* La$_4$Ga$_2$Sn$_5$ (No. 10): r²SCAN maximum ρλ over the transport axes 42.5 ×10⁻¹⁶ Ω m²
* Ca2Pd3P4 (I4/mmm): r²SCAN maximum ρλ over the transport axes 113 ×10⁻¹⁶ Ω m²
* La$_8$Co$_3$ (No. 148): r²SCAN maximum ρλ over the transport axes 36.2 ×10⁻¹⁶ Ω m², current spin polarisation P -8 %
* SrMg$_2$Ga$_6$ (No. 71): r²SCAN maximum ρλ over the transport axes 34.3 ×10⁻¹⁶ Ω m²
* Ba$_2$Pd$_3$PtSb$_4$ (No. 115): r²SCAN maximum ρλ over the transport axes 83.0 ×10⁻¹⁶ Ω m²
* Sr3Ag2Al7 (R-3m): r²SCAN maximum ρλ over the transport axes 23.7 ×10⁻¹⁶ Ω m²
* ScMgIn (No. 189): r²SCAN maximum ρλ over the transport axes 88.6 ×10⁻¹⁶ Ω m²
* YMgAg$_6$ (No. 12): r²SCAN maximum ρλ over the transport axes 16.5 ×10⁻¹⁶ Ω m²
* Ce2YRu2 (C2/c): r²SCAN maximum ρλ over the transport axes 27.8 ×10⁻¹⁶ Ω m²
* La$_3$YMg (No. 12): r²SCAN maximum ρλ over the transport axes 35.1 ×10⁻¹⁶ Ω m², current spin polarisation P 1 %
* Zr$_2$Nb$_4$Au$_3$C$_3$ (No. 15): r²SCAN maximum ρλ over the transport axes 27.6 ×10⁻¹⁶ Ω m²
* Zr3CoRu2 (P4/mmm): r²SCAN maximum ρλ over the transport axes 15.3 ×10⁻¹⁶ Ω m², current spin polarisation P 7 %
* ZrFeAl$_5$ (No. 123): r²SCAN maximum ρλ over the transport axes 22.1 ×10⁻¹⁶ Ω m²
* TaNb$_6$Ru$_5$ (No. 65): r²SCAN maximum ρλ over the transport axes 15.8 ×10⁻¹⁶ Ω m², current spin polarisation P 3 %
* Sc$_2$Au (No. 62): r²SCAN maximum ρλ over the transport axes 49.7 ×10⁻¹⁶ Ω m²
* Sr$_2$RhGe (No. 160): r²SCAN+rVV10 maximum ρλ over the transport axes 42.9 ×10⁻¹⁶ Ω m²